Formula  Space group  Method  Result
orthorhombic Mg16Hf16PN31  Fmm2, No. 42  r2SCANh  calculated E_gap with SO coupling 1.49 eV; ρ 8.48 g/cm^3; E_hull (compound itself excluded from the hull) 44 meV atom⁻¹
trigonal GeGaSbSe  P3m1, No. 156  r2SCAN+rVV10  E_f -0.26 eV/atom